1. Ba₄Ag₃Mn₂O₄S₄ (Ibam): PBEsol+DMFT at 600 K relative change in resistivity for a tenfold reduction in the assumed scattering rate 7 %, κe(600 K) from paramagnetic DMFT 0.7 W/(m·K), S²σ (paramagnetic, DMFT, T = 600 K) 0.0 μW/(cm K²)